First-principles data

When Li2ICl (P4/mmm) is calculated with rev-vdW-DF2 (remark: doubtful: it includes the strain energy of another functional's geometry), the E_mix (ref. LiCl and LiI, both Fm-3m) is 84.82 meV per atom.